Computed values

When Cl1 H1 I1 U1 [R3m, No. 160] is calculated with r2SCAN+rVV10, the minimum uranium–hydrogen bond distance d_min is 2.32 Å, the minimum uranium–chlorine bond distance d_min is 2.89 Å and the minimum hydrogen–iodine bond distance d_min is 3.16 Å.
We ran r²SCAN on Cu8 Sc1 Zn4 [I4/mmm, No. 139] and found that its Zn–Zn nearest-neighbor distance is 2.40 Å, its Cu–Cu nearest-neighbor distance is 2.44 Å, its minimum copper–zinc bond distance d_min is 2.44 Å and its minimum scandium–copper bond distance d_min is 2.99 Å.